{"formula": "V3IrPt2", "sg": "Imma, orthorhombic", "xc": "DFT (r2SCAN)", "elastic modulus c44 [GPa]": 171, "elastic modulus c55 [GPa]": 235, "elastic modulus c66 [GPa]": 168}
{"formula": "Ti4Sb3", "sg": "I-43d, cubic", "xc": "DFT (r2SCAN)", "elastic modulus c11 [GPa]": 210, "elastic modulus c12 [GPa]": 58.8, "elastic modulus c44 [GPa]": 55.4}